Simulation summary

Task: estimate the r2SCAN meta-GGA result for rhombohedral SrIr3Si7 (No. 167).
Answer: E above hull 12 meV/atom, atomization energy per atom 5.68 eV/atom, total DOS at the Fermi energy 0.25 per eV per atom, Sommerfeld parameter γ from the bare DOS at EF 6.5 mJ/(mol K²), ρ 8.34 g/cm^3 and formation enthalpy with spin-orbit coupling -0.597 eV/atom